First-principles data

r²SCAN run on tetragonal Ba5Sr4In4 in I4/m, No. 87 finished: number of electrons outside the atoms per formula unit = 0.24
r²SCAN run on trigonal Y9Al3O2 in P-3m1, No. 164 finished: number of electrons outside the atoms per formula unit = 0.56
r²SCAN run on tetragonal CaLa2MgFe in P4/mmm, No. 123 finished: number of electrons outside the atoms per formula unit = 0.21
r²SCAN run on cubic Y12Cu6Bi in Im-3, No. 204 finished: number of electrons outside the atoms per formula unit = 0.91
r²SCAN run on rhombohedral Ba6Co2ON6 in R-3, No. 148 finished: number of electrons outside the atoms per formula unit = 0.16
r²SCAN run on cubic La12Ru6Bi in Im-3, No. 204 finished: number of electrons outside the atoms per formula unit = 0.57